{"formula": "SnSi3Ge2N8", "sg": "No. 6", "xc": "PET-OMAD-S+D3(BJ) (machine-learned potential)", "unit cell volume [Å³]": 164.3, "number of formula units Z": 1}
{"formula": "AuMo", "sg": "No. 11", "xc": "BEEF-vdW", "volume of the unit cell (4 atoms) [Å³]": 70.33, "volume per atom [Å³]": 17.58}
{"formula": "ordered Cd0.5Zn0.5S", "sg": "No. 115", "xc": "PET-MAD-S 1.6 (machine-learned potential)", "unit cell volume (4 atoms) [Å³]": 89.18, "volume per atom [Å³]": 22.30}
{"formula": "ULi2NaS4", "sg": "No. 119", "xc": "r²SCAN", "unit cell volume (16 atoms) [Å³]": 319.5, "volume per atom [Å³]": 19.97}